Simulation summary

Task: estimate the r2SCAN meta-GGA result for TiZnGa₂ in P4/mmm, #123.
Answer: volume of the unit cell 59.36 Å³, number of atoms in the cell 4 and volume per atom 14.84 Å³

Task: estimate the MACE-MPA-0 (machine-learned potential) result for MgCd₅O₆ in P31m, #157.
Answer: volume of the unit cell 193.4 Å³ and number of atoms in the cell 12

Task: estimate the DFT-LDA result for MoReSe4 in P-6m2 (remark: doubtful).
Answer: volume of the unit cell 114.0 Å³, number of atoms in the cell 6 and volume per atom 18.99 Å³

Task: estimate the r2SCAN meta-GGA result for Na₄WO₅ in P1̄, #2.
Answer: volume of the unit cell 237.4 Å³, number of formula units Z 2 and volume per atom 11.87 Å³

Q: What does rigid-ion Morse (force field) give for MgCaO₂ in Pmmn, #59?
A: The volume of the unit cell is 93.13 Å³ and the number of atoms in the cell is 8.

Task: estimate the r2SCAN meta-GGA result for ordered Sn₀.₂₅Si₀.₁₂₅Ge₀.₆₂₅ in P3m1, #156.
Answer: volume of the unit cell (8 atoms) 202.6 Å³

Q: What does r2SCAN+rVV10 give for Rb2CuF4 in P21/c?
A: The volume of the unit cell (14 atoms) is 248.1 Å³.

Q: What does vdW-DF3-opt2 give for PdAuIn₂ in P4/mmm, #123?
A: The volume of the unit cell is 75.43 Å³, the number of formula units Z is 1 and the volume per atom is 18.86 Å³.

Q: What does r2SCAN meta-GGA give for CeNbSi in P4/nmm, #129?
A: The volume of the unit cell is 134.2 Å³, the number of atoms in the cell is 6 and the volume per atom is 22.36 Å³.

Q: What does r2SCAN meta-GGA give for 4H-gold?
A: The volume of the unit cell is 70.24 Å³, the number of atoms in the cell is 4 and the volume per atom is 17.56 Å³.

Q: What does DFT-LDA give for SnGe₇As₈Se₈ in P2, #3?
A: The volume of the unit cell is 583.5 Å³ and the number of formula units Z is 1.

Q: What does r2SCANh give for Ba2LuBiO6 in Fm-3m?
A: The volume of the unit cell is 616.4 Å³ and the number of formula units Z is 4.

Task: estimate the r2SCAN+D4 result for AuICl2 in C2/m.
Answer: volume of the unit cell 487.4 Å³ and number of formula units Z 4

Q: What does r2SCAN meta-GGA give for Cs₂LaF₆ in P6̄2m, #189?
A: The volume of the unit cell is 179.2 Å³ and the number of formula units Z is 1.

Task: estimate the r2SCAN meta-GGA result for V₃Mn₂Fe in P3̄m1, #164.
Answer: volume of the unit cell (Z = 1) 79.80 Å³

Task: estimate the DFT (PBEsol) result for Heusler Ni₂MnSn in Fm3̄m, #225.
Answer: volume of the unit cell 211.8 Å³, number of formula units Z 4 and volume per atom 13.23 Å³

Task: estimate the SevenNet-l3i5 (machine-learned potential) result for ScAl₃O₆ in R3, #146.
Answer: volume of the unit cell (hexagonal axes, Z = 3) 283.8 Å³

Task: estimate the rev-vdW-DF2 result for CuAl₅ in P3̄m1, #164.
Answer: volume of the unit cell 93.23 Å³, number of atoms in the cell 6 and volume per atom 15.54 Å³

Q: What does HISS give for TiFeO₃ in Amm2, #38?
A: The volume of the unit cell (10 atoms) is 116.8 Å³.

Q: What does DFT-LDA give for Pb₄Hg₄S₇Se in Cm, #8?
A: The volume of the unit cell is 882.3 Å³ and the number of atoms in the cell is 32.

Task: estimate the r2SCAN+U result for Sr2CaUO6 in P21/c.
Answer: volume of the unit cell 305.2 Å³, number of formula units Z 2 and volume per atom 15.26 Å³

Q: What does r2SCAN meta-GGA give for Ho₂ScGe₂ in P4/mbm, #127?
A: The volume of the unit cell is 224.1 Å³ and the number of formula units Z is 2.

Task: estimate the WC result for AgSc₂In in Pmmm, #47.
Answer: volume of the unit cell (4 atoms) 82.27 Å³ and volume per atom 20.57 Å³

Q: What does PET-MAD-S 1.6 (machine-learned potential) give for Ga₃Al₃B₂P₈ in R3m, #160?
A: The volume of the unit cell (hexagonal axes, 48 atoms) is 870.7 Å³ and the volume per atom is 18.14 Å³.

Q: What does GAM give for NbZr₂TiN₄ in Pmm2, #25?
A: The volume of the unit cell (8 atoms) is 89.82 Å³ and the volume per atom is 11.23 Å³.

Q: What does DFT (PBEsol) give for NaZnP in P-6m2?
A: The volume of the unit cell is 61.15 Å³ and the number of formula units Z is 1.

Q: What does r2SCAN meta-GGA give for Ca2Pt3Sn5 in Cmc21?
A: The volume of the unit cell (40 atoms) is 881.2 Å³.

Q: What does DFT-LDA give for MgLaLuO4 in I4mm?
A: The volume of the unit cell (Z = 2) is 168.6 Å³.

Task: estimate the HSE06 hybrid DFT result for Cd₃Zn₂S₅ in Imm2, #44.
Answer: volume of the unit cell 462.5 Å³ and number of formula units Z 2

Task: estimate the r2SCAN meta-GGA result for MgTi₄N₅ in I4/m, #87.
Answer: volume of the unit cell (Z = 2) 189.8 Å³

Q: What does r2SCAN meta-GGA give for Li6MgO4 in P42/nmc?
A: The volume of the unit cell is 195.4 Å³, the number of formula units Z is 2 and the volume per atom is 8.880 Å³.

Q: What does r2SCAN meta-GGA give for RbLu₂F₇ in Cmmm, #65?
A: The volume of the unit cell (Z = 2) is 327.0 Å³.